Calculated properties

Calculations on TlCs5Br6 [No. 12] with HSE06 yield a computed min. direct gap of 5.22 eV, a computed band gap with SOC of 4.81 eV and a computed smallest direct gap including spin–orbit coupling (SOC) of 4.81 eV.
Calculations on ZrMgN2 [No. 62] with r2SCAN yield a vibrational free energy at 50 K of 72 meV per atom, a vibrational free energy at 100 K of 71 meV per atom, a vibrational free energy at 200 K of 64 meV per atom, a vibrational free energy at 298 K of 51 meV per atom, a vibrational free energy at 600 K of -25 meV per atom and a vibrational free energy at 1000 K of -180 meV per atom.
Calculations on valence-band holes in Sr2Sb2O2Te3 [No. 12] with r2SCAN + SOC (remark: The undoped crystal's own electrons and holes change the coefficient by 10 μV/K or more up to 10¹⁹ per cm³ at 600 K and up to 10¹⁹ at 900 K, and the second set's often at heavier doping and lower temperature too. Those values hang on the gap, and on giving electrons and holes the same relaxation time. r2SCAN usually makes a gap too narrow. HSE06 gives these bands a gap of 0.53 eV) yield an absolute Seebeck coefficient S(T = 600 K) at doping level N = 1e+19 cm⁻³ of 263 μV K⁻¹ and an absolute Seebeck coefficient S(T = 600 K) at doping level N = 1e+20 cm⁻³ of 137 μV K⁻¹.
Calculations on PdRh2Cr [No. 166] with r2SCAN yield a real part of the relative permittivity at 633 nm of -15 and an imaginary permittivity ε″ at 633 nm of 30.
With HSE06, we obtain for the (001) bismuth trifluoride surface [No. 62] (outermost layer F (out of 3 F), subsurface 2 F (out of 3 F) and Bi, from the bulk band edges) a valence band maximum below the vacuum level of 8.87 eV.
Calculations on CuPd3Ca2As4 [No. 115] with r2SCAN yield an elastic constant C11 of 123 GPa, an elastic constant C12 of 69.9 GPa, an elastic constant C13 of 91.7 GPa, an elastic constant C33 of 142 GPa, an elastic constant C44 of 24.0 GPa and an elastic constant C66 of 20.8 GPa.
Calculations on Sn2Pd3S2 [No. 166] with PBEsol yield a bulk elastic modulus of 79 GPa.
With MACE-MPA-0 (machine-learned potential), we obtain for Ba2Zn2SiPb [No. 187] (remark: without LO-TO splitting) an ω_max(Γ) of 186 cm-1.